First-principles data

Au2La2Ge3 [No. 63] by r²SCAN → energy of formation -0.78 eV per atom